First-principles data

PBEsol gives orthorhombic Hg₃ZnS₂Se₂ (Cmm2) (remark: doubtful: two programs disagree under PBEsol) an imaginary part of the refractive index at 589 nm of 0.985.